formula; symmetry; functional; result
La₃Sb₂Te; P3̄m1; MACE-MPA-0 (machine-learned potential); cell volume V (Z = 1) 209.5 Å³
Zr₂NiSi₃; Fmmm; vdW-DF2; unit cell volume (48 atoms) 811.0 Å³